[r²SCAN+rVV10] AlCrS3 (space group Cmc2_1): other spins edge below the valence band top = 0.09 eV, other spins edge above the conduction band bottom = 0.65 eV
[r2SCAN meta-GGA] Ce5NiPb3 (space group P6_3/mcm): states at the Fermi level = 0.74 per eV per atom